First-principles data

Fe6MgLa12 (Im-3, No. 204) / r2SCAN meta-GGA / volume: 29 Å³ per atom